At the HSE06 + SOC level, electrons in the conduction band of triclinic TlC3H2S in P-1 shows a thermopower at 600 K for a doping level of 1e+18 cm⁻³ of -606 μV/K, a thermopower at 600 K for a doping level of 1e+19 cm⁻³ of -410 μV/K, a thermopower at 600 K for a doping level of 1e+20 cm⁻³ of -234 μV/K and a thermopower at 600 K for a doping level of 1e+21 cm⁻³ of -97 μV/K.

At the r²SCAN+rVV10 level, InTaF8 in Fmm2 shows an atomic volume of 12.2 A^3/atom.